Calculations on Rb2AgNbS4 (Fddd) with r2SCAN+rVV10 yield a mean force-constant self-term for Rb of 26 N/m, a mean force-constant self-term for Ag of 69 N/m, a mean force-constant self-term for Nb of 414 N/m and a mean force-constant self-term for S of 128 N/m.